Calculated properties

Ba10 O26 P6 (space group P-1) by PBE0 => unit cell volume (42 atoms) 690.5 Å³
Ag2 Cs2 S3 Se1 Zr1 (space group P1) by AM05 => volume of the unit cell (Z = 1) 265.7 Å³, volume per atom 29.52 Å³
ZrBeSi (space group P63/mmc) by PET-OMat-S (machine-learned potential) => unit cell volume (Z = 2) 87.81 Å³
Cu3 Ni3 V2 (space group Pmmm) by PET-OMat-S (machine-learned potential) (remark: doubtful: it relaxed to a cell whose proportions differ from the given one's by over 8%) => conventional cell volume 96.42 Å³, number of formula units Z 1, volume per atom 12.05 Å³
Sr2MnNi3As4 (space group P-4m2) by DFT-r2SCAN => volume of the conventional unit cell (10 atoms) 179.2 Å³
Ac3 C4 (space group Cmmm) by DFT-r2SCAN => unit cell volume (Z = 2) 284.3 Å³, volume per atom 20.31 Å³
Cd1 Ni6 Ta1 (space group P4/mmm) by DFT-HSE06 => unit-cell volume (8 atoms) 97.87 Å³, volume per atom 12.23 Å³
W3Pb (space group Pm-3n) by mBEEF => unit cell volume 134.3 Å³, number of atoms in the cell 8, volume per atom 16.79 Å³
Cs2 F5 O1 Ta1 (space group I4mm) by vdW-DF-cx => unit cell volume 380.8 Å³, number of formula units Z 2
LuUF8 (space group P-4) by r2SCAN+U => conventional cell volume (10 atoms) 123.6 Å³, volume per atom 12.36 Å³
Ga3 In1 S1 Se1 Te2 (space group Cm) by r2SCAN+D3(BJ) => cell volume 449.0 Å³, number of formula units Z 2, volume per atom 28.06 Å³
YAuSn (space group P63mc) by HISS+SOC => unit cell volume 138.8 Å³, number of formula units Z 2, volume per atom 23.14 Å³
CaAcNi4 (space group P6/mmm) by DFT-r2SCAN => volume of the unit cell 114.8 Å³, number of atoms in the cell 6, volume per atom 19.13 Å³
lithium carbodiimide (space group I4/mmm) by DFT (LDA) => unit cell volume (Z = 2) 110.1 Å³
ZnIn2Te2O10 (space group P-421m) by HSE06+D3 => unit cell volume 348.6 Å³, number of atoms in the cell 30
H2 Hf1 S2 (space group C2/m) by rVV10 => cell volume V (Z = 2) 190.7 Å³, volume per atom 19.07 Å³